Computed values

We ran r²SCAN on Bi₃In₃Pu₂ (No. 47) and found that its K_0 is 52 GPa. When CaGeO3 (I41/a) is measured, the bulk modulus is 124 GPa (garnet). We ran r²SCAN on CaGeO₃ garnet and found that its K_0 is 129 GPa.